DFT results

pyrite-type germanium dioxide by r2SCAN => cell volume V (12 atoms) 103.4 Å³